{"compound": "Ti3Ni4Sb4", "space_group": "I-42m", "method": "r²SCAN + SOC", "remark": "The undoped crystal's own electrons and holes change the coefficient by 10 μV/K or more up to 10¹⁸ per cm³ at 600 K and up to 10²⁰ at 900 K, and the second set's often at heavier doping and lower temperature too. Those values, of which some even have their sign reversed, hang on the gap, and on giving electrons and holes the same relaxation time. HSE06 gives these bands a gap of 0.81 eV", "undoped Seebeck coefficient with scattering by density of states (600 K) [μV/K]": -204, "undoped Seebeck coefficient with scattering by density of states (900 K) [μV/K]": -202}
{"compound": "InBiO4", "space_group": "P2/c", "system": "(001) biaxial strain, ε = +3%", "method": "DFT (r2SCAN)", "lowest optical phonon at the zone centre (negative if imaginary) [cm⁻¹]": 104.8}
{"compound": "Sc2VTe4", "space_group": "Cm", "system": "temperature: 600 K", "method": "r²SCAN+rVV10", "median free path (heat carriers) [nm]": 22, "median speed (heat carriers) [km/s]": 2.0, "median lifetime (heat carriers) [ps]": 11}
{"compound": "Cu2HgSiTe2Se2", "space_group": "C2", "system": "Te vacancy, in the growth that favours it most", "method": "r²SCAN+rVV10 with HSE06 band edges", "formation energy with Fermi level at valence band top (charge +2) [eV]": 1.93, "formation energy with Fermi level at valence band top (charge +1) [eV]": 2.43, "formation energy with Fermi level at valence band top (charge 0) [eV]": 1.47, "formation energy with Fermi level at valence band top (charge -1) [eV]": 1.97, "formation energy with Fermi level at valence band top (charge -2) [eV]": 2.94}
{"compound": "MnWO4", "space_group": "P2/c", "experimental value": "formation enthalpy = -315.52 kcal/mol (298 K, derived using literature thermochemical data, hydrogen reduction equilibrium)", "method": "B3LYP", "formation energy [eV per atom]": -2.34}
{"compound": "PbMg2As2O8", "space_group": "R-3", "method": "hybrid DFT (HSE06)", "density [g/cm³]": 5.458, "mean distance to the nearest neighbour [Å]": 1.838, "lattice constant a [Å]": 4.986, "lattice constant c [Å]": 22.62, "mean distance from the Pb site to its 12 nearest neighbours [Å]": 2.983}
{"compound": "ordered Mo0.25W0.75O3", "space_group": "P1", "method": "DFT-PBEsol", "formation energy [eV per atom]": -2.15}
{"compound": "IrAuZn", "space_group": "P4/nmm", "method": "DFT (r2SCAN)", "unscreened plasma energy of free electrons [eV]": 5.74, "least unscreened plasma energy over polarisations [eV]": 3.74, "plasmonic quality −ε1/ε2 at 633 nm": 0.31, "sunlight absorbed by an opaque piece [%]": 34, "daylight through a 10 nm film [%]": 18, "width of hyperbolic range [eV]": 0.00}
{"compound": "FrCl5", "space_group": "C2/m", "method": "r²SCAN+rVV10", "energy above hull [meV/atom]": 0.0, "density [g/cm³]": 3.60, "formation energy with spin-orbit coupling [eV/atom]": -0.950}
{"compound": "RbNH2SO3", "space_group": "Pbca", "method": "DFT (r2SCAN)", "electron density of states mass [m_e]": 0.51, "effective density of conduction states at 300 K [per cm³]": 9.1e+18, "distance to the next conduction band [eV]": 0.60, "hole mass [m_e]": 8.6, "hole density of states mass [m_e]": 9.7, "effective density of valence states at 300 K [per cm³]": 7.6e+20}
{"compound": "YTeBr", "space_group": "Pmmn", "method": "hybrid DFT (HSE06)", "calculated least direct gap [eV]": 2.13}
{"compound": "MgCd2MnTe4", "space_group": "Pmm2", "method": "r²SCAN+rVV10", "field gradient Vzz (Mg) [×10²¹ V/m²]": 0.135, "field gradient's asymmetry (Mg)": 0.35, "quadrupole coupling size (Mg) [MHz]": 0.649, "highest NQR line (Mg) [MHz]": 0.190, "field gradient Vzz (Cd) [×10²¹ V/m²]": -0.70, "field gradient's asymmetry (Cd)": 0.09}
{"compound": "Ga3AlN3Sb", "space_group": "Cm", "system": "lattice parameters set to In3AlN3Sb values", "method": "PET-MAD-S 1.6 (machine-learned potential)", "lowest optical phonon at the zone centre (negative if imaginary) [cm⁻¹]": -25.76}
{"compound": "Ca2LaSb2", "space_group": "P-3m1", "method": "r²SCAN+rVV10", "calculated band gap [eV]": 0.00}
{"compound": "HfRuGa2", "space_group": "Cmcm", "method": "SevenNet-0 (machine-learned potential)", "remark": "doubtful: it relaxed to a cell whose proportions differ from the given one's by over 8%", "volume [Å³ per atom]": 16.4}
{"compound": "Hg2PBrCl", "space_group": "C2/m", "method": "r²SCAN+rVV10 shifted to the HSE06 gap", "calculated onset above band gap [eV]": 0.81, "onset of direct absorption at 10 per μm [eV]": 3.11, "direct absorption at 589 nm [per μm]": 0.00, "efficiency of an ideal solar cell 0.5 μm thick by direct absorption [%]": 3.7}
{"compound": "Y2CuGe6(011)", "space_group": "Amm2", "system": "terminated by a half-occupied layer of Ge, with Ge and Ge beneath", "method": "DFT (r2SCAN)", "work function [eV]": 4.39}
{"compound": "MgGa2TeO6", "space_group": "C2/c", "method": "r²SCAN shifted to the HSE06 gap", "refractive index at long wavelengths": 1.98, "electronic permittivity": 3.94, "refractive index at 589 nm": 2.03, "birefringence at long wavelengths": 0.103, "birefringence at 589 nm": 0.116, "Abbe number": 27}
{"compound": "CsNaUCl6", "space_group": "P-31c", "method": "r²SCAN+U", "distance to the next valence band of its spin [eV]": 0.00, "distance to the valence top of the other spin [eV]": 1.56}
{"compound": "Bi2MnRhO8", "space_group": "Cmmm", "method": "DFT (r2SCAN)", "calculated band gap with spin-orbit coupling [eV]": 0.00}
{"compound": "SmPtAl", "space_group": "Pnma", "method": "DFT (r2SCAN)", "resistivity at 300 K (a) [μΩ cm]": 46, "resistivity at 300 K (b) [μΩ cm]": 42, "resistivity at 300 K (c) [μΩ cm]": 84}
{"compound": "AgCd2InS4", "space_group": "Cm", "method": "r²SCAN+rVV10", "electron effective mass [electron masses]": 0.15}
{"compound": "C12H8INO2", "space_group": "Fdd2", "method": "r²SCAN+rVV10", "gap slope with pressure [meV/GPa]": -154, "calculated gap slope with log volume [eV]": 1.99, "calculated least direct gap slope with log volume [eV]": 1.45, "hydrostatic bulk modulus [GPa]": 12.9}
{"compound": "BaPtSb", "space_group": "P6_3/mmc", "method": "r²SCAN+rVV10", "electrons per atom (filled shells, Sb 5p)": 4.1, "band centre from the Fermi level (filled shells, Sb 5p) [eV]": -2.53}